{"formula": "spinel cobalt rhodium oxide", "xc": "r²SCAN+U", "bulk modulus [GPa]": 201}
{"formula": "Al4Sc4Y5", "sg": "#12", "xc": "r²SCAN", "shear modulus [GPa]": 32.8, "Young's modulus [GPa]": 83.1, "Poisson ratio": 0.27, "density [g/cm³]": 3.68, "hydrostatic bulk modulus [GPa]": 58.8, "universal anisotropy index": 1.5}
{"formula": "Nb2WFe", "sg": "P4/mmm", "xc": "r²SCAN", "plasma frequency [eV]": 5.74, "rms Fermi velocity [×10⁵ m/s]": 5.32, "resistivity times mean free path [×10⁻¹⁶ Ω m²]": 8.97, "lowest plasma frequency [eV]": 5.65, "highest plasma frequency [eV]": 5.92, "resistivity times mean free path along best axis [×10⁻¹⁶ Ω m²]": 8.61}
{"formula": "Al3AuZr3", "sg": "#63", "xc": "r²SCAN", "plasma frequency [eV]": 3.33, "rms Fermi velocity [×10⁵ m/s]": 3.86, "resistivity times mean free path [×10⁻¹⁶ Ω m²]": 17.7, "lowest plasma frequency [eV]": 2.30, "highest plasma frequency [eV]": 4.26, "resistivity times mean free path along best axis [×10⁻¹⁶ Ω m²]": 10.9}
{"formula": "Tl3CmS3", "sg": "P21/m", "xc": "r²SCAN+rVV10", "electrons per atom (filled shells, S 3p)": 4.6, "band centre from the valence band top (filled shells, S 3p) [eV]": -2.07}
{"formula": "wurtzite GaP", "sg": "P63mc", "case": "+1% biaxial strain in the (11-20) plane", "xc": "MS-B86bl", "energy relative to the unstrained cell [meV/atom]": 2.932, "mean in-plane stress, positive in tension [GPa]": 2.151}
{"formula": "Sr2CaO3", "sg": "P-3m1", "xc": "rigid-ion Morse (force field)", "lowest optical phonon at the zone centre (negative if imaginary) [cm⁻¹]": 110.4}
{"formula": "As2In5P2Sb", "sg": "#8", "xc": "r²SCAN", "lattice constant a [Å]": 14.35, "lattice constant b [Å]": 4.323, "lattice constant c [Å]": 10.59, "density [g/cm³]": 5.279, "mean distance to the nearest neighbour [Å]": 2.604, "β of the conventional cell [°]": 119.6}